Calculated properties

compound & symmetry & method & result \\
\hline
Al$_3$Sc$_{12}$Zr & #123 & DFT-r2SCAN & Zr local moment 0.05 Bohr magnetons \\
EuMgPd & Pnma & DFT-r2SCAN & Eu local moment 6.82 Bohr magnetons; Pd local moment -0.04 Bohr magnetons \\
C$_3$CrMoY$_2$ & #8 & DFT-r2SCAN & Cr local moment 0.87 Bohr magnetons \\
La2Zn2In & Cmmm & DFT-r2SCAN & La local moment 0.11 Bohr magnetons \\
GaGeN$_2$V$_4$ & #187 & DFT-r2SCAN & Ga local moment 0.03 Bohr magnetons \\
Sr2CaRuO6 & Fm-3m & DFT-r2SCAN & Ru local moment 1.08 Bohr magnetons; O local moment 0.06 Bohr magnetons \\
AmLi$_2$N$_2$ & #164 & DFT-r2SCAN & Am local moment 5.06 Bohr magnetons; N local moment -0.31 Bohr magnetons \\
Cr$_2$O$_8$PdSr & #147 & DFT-r2SCAN & Pd local moment 1.17 Bohr magnetons; Cr local moment 0.11 Bohr magnetons \\
CrMg$_2$O$_4$ & #15 & r2SCAN+U & Cr local moment 1.71 Bohr magnetons \\
F$_7$SiYb & #4 & DFT-r2SCAN & Yb local moment 0.97 Bohr magnetons \\
EuAuAs & P63/mmc & DFT-r2SCAN & Eu local moment 6.87 Bohr magnetons; As local moment -0.04 Bohr magnetons \\
S$_4$Se$_4$V$_5$ & #12 & DFT-r2SCAN & S local moment -0.09 Bohr magnetons \\